Crystal  Symmetry  Method  Remark  Result
Ca3PbTe2Br4  Pm  DFT-r2SCAN  doubtful: it includes the strain energy of another functional's geometry  ΔH_mix relative to Pb2TeBr2 (R-3m) and Ca2TeBr2 (R-3m) -0.672 meV/atom
tetragonal CuMg2InS4  I-42m  the RPA on the volume (on r2SCAN's orbitals)  -  V_0 (RPA) 21.88 Å3/atom
rhombohedral K4CePu3S8  R-3m  DFT-HSE06  -  computed band-gap energy 2.4 eV
orthorhombic Mn3Ni5  Cmmm  DFT-r2SCAN  -  average Bader volume of Mn 10.6 Å^3; average Bader volume of Ni 12.0 Å^3
SrCuNb2O6F  I-4m2  DFT-r2SCAN  -  EFG V_zz (F) 3.31 ×10²¹ V/m²; η of the EFG at F 0.00
orthorhombic Mg2Zn3SSe4  Imm2  HISS  -  electron band mass 0.18 m₀
monoclinic Tl2CaCeSe4  P2/m  r2SCAN+rVV10  -  per-atom electron population of the occupied Se(4p) states 4.7; mean energy of the filled selenium 4p states measured from the valence band edge -2.06 eV
tetragonal Rb2BaTa2O7  I4/mmm  r2SCAN + spin-orbit coupling  -  valence-band spin splitting 0.00 meV; α (VB spin splitting) 0.00 eV Å; conduction-band spin splitting 0.00 meV; conduction-band spin-splitting coefficient α 0.00 eV Å
Nb0.8Ba0.2O1.6N0.4/4H-SiC  -  r2SCAN with hybrid band edges  a learned potential made the glass  valence-band offset ΔE_v (barrier for holes) 1.557 eV
triclinic Ni3Mn2Sb(PO4)6  P1  r2SCAN+U  -  nickel 3d density of states at the Fermi energy per eV per nickel atom 0.084; manganese 3d density of states at the Fermi energy per eV per manganese atom 0.065; antimony 5s density of states at the Fermi energy per eV per antimony atom 0.00; antimony 5p density of states at the Fermi energy per eV per antimony atom 0.001; phosphorus 3p density of states at the Fermi energy per eV per phosphorus atom 0.002; oxygen 2p density of states at the Fermi energy per eV per oxygen atom 0.049
BaCuP  P-6m2  DFT-r2SCAN  -  effective mass of holes in the a–b plane 0.21 m₀; hole effective mass along [001] 1.2 m₀
Ba2MnTaO6  Pnma  r2SCAN+U  -  electron band mass 0.98 m₀
tetragonal MgV2Rh9  P4/mmm  DFT-r2SCAN  -  N(E_F) 0.81 per eV per atom
monoclinic RbCr3Te5  C2/m  r2SCAN+rVV10  -  E above hull 0.0 meV/atom; crystal binding energy relative to isolated atoms 3.36 eV/atom; mass density 5.78 g/cm3; energy of formation including the spin-orbit interaction -0.621 eV/atom
monoclinic Cs7Fe4S8  Cc  r2SCAN+rVV10 shifted to the HSE06 gap  -  computed absorption threshold measured from the band-gap energy 0.36 eV; optical absorption edge at 10 μm⁻¹ (direct transitions only) 2.30 eV; 589 nm absorption coefficient due to k-conserving transitions 0.00 per μm; theoretical maximum power conversion efficiency of a 0.5 μm thick solar cell from direct absorption 12.7 %
interface of Zn0.5Cd0.5S0.8125Te0.1875 with GaAs0.1875P0.375Sb0.4375, strained to Ge (110)  -  HSE06 + spin-orbit coupling  -  VBO (Zn0.5Cd0.5S0.8125Te0.1875 relative to GaAs0.1875P0.375Sb0.4375) -1.308 eV; computed energy gap of Zn0.5Cd0.5S0.8125Te0.1875 1.964 eV; computed energy gap of GaAs0.1875P0.375Sb0.4375 1.071 eV